| crystal | space group | case | theory | remark | result |
|---|---|---|---|---|---|
| As3Ga5In3N5 | Pmm2 | - | MACE-MPA-0 (machine-learned potential) | doubtful: it relaxed to a cell whose proportions differ from the given one's by over 8%; without LO-TO splitting | top optical phonon 486 cm⁻¹ |
| BaPt2Cu3 | P6/mmm | - | DFT-r2SCAN | - | states at the Fermi level per eV per atom of its element (Ba 5d) 0.22; states at the Fermi level per eV per atom of its element (Pt 5d) 0.17; states at the Fermi level per eV per atom of its element (Cu 3d) 0.079 |
| Co5B2P | I4/mcm | - | DFT-r2SCAN | - | shear modulus 90 GPa |
| Ag2PSe3 | P212121 | F on Se's site, site 4a at 0.24 0.2 0.79, in the growth that favours it most | r2SCAN with HSE06 band edges | - | formation energy with Fermi level in mid gap 1.27 eV |
| Sr2ZnAsN | P21/m | - | DFT-r2SCAN | - | electron Frohlich coupling 1.34; electron polaron binding 47 meV; electron polaron mass 1.0 m_e; hole Frohlich coupling 1.01; hole polaron binding 35 meV; hole polaron mass 0.35 m_e |
| BaMg3 | P63/mmc | - | DFT-HSE06 | - | computed band gap 0.00 eV |
| AgPd2Y | P4/mmm | - | DFT-r2SCAN | - | plasma frequency 2.89 eV; rms Fermi velocity 3.14 ×10⁵ m/s; resistivity times mean free path 29.2 ×10⁻¹⁶ Ω m²; lowest plasma frequency 2.54 eV; highest plasma frequency 3.05 eV; resistivity times mean free path along best axis 27.2 ×10⁻¹⁶ Ω m² |
| ordered AgAlTe1.5S0.5 | C2 | - | r2SCAN+rVV10 and r2SCAN | signs depend on the cell's orientation | piezoelectric strain coefficient (d34) 6.1 pC/N; piezoelectric strain coefficient (d36) 4.0 pC/N |
| chalcopyrite AgAlSe2 | I-42d | +2% uniaxial strain along [001] | DFT-r2SCAN | - | mean transverse strain -0.789 % |
| SSb2Se2 | R-3m | orbitals: S Sb Se | r2SCAN+D4 | - | computed band gap of a free layer 0.79 eV |
| Ag2CoCu2 | I4/mmm | +1% (001) biaxial strain | DFT-PBEsol | - | lattice constant a 2.752 Å; lattice constant c 17.61 Å; density 10.00 g/cm³; mean distance to the nearest neighbour 2.542 Å; shortest distance from Cu to its first shell of neighbours 2.446 Å; longest distance from Cu to its first shell of neighbours 2.964 Å |
| I6Pb5S2 | C2/m | - | r2SCAN+rVV10 | - | elastic constant (C46) -1.3 GPa |
| Nb5Se2 | I4/mmm | - | optPBE-vdW | - | density of states within about 0.4 eV of the Fermi level 0.741 states/eV per atom |
| ordered Ga0.5Al1.5Se3 | P6 | gap: HSE06, wavelength: 193, period: 100, width: 30, height: 150 | Meep, on r2SCAN with the gap of HSE06 | - | wire-grid extinction ratio at 193 nm 34.6 dB; wire-grid transmittance at 193 nm 29 % |
| CuGaOS(001) surface | P21/c | 5.9-Å-thick slab | DFT-PBEsol | - | surface electron affinity 3.79 eV |
| FeCo3 | P4/mmm | (001) surface, ending in Co over Fe, Co and Fe | DFT-r2SCAN | - | work function 4.00 eV |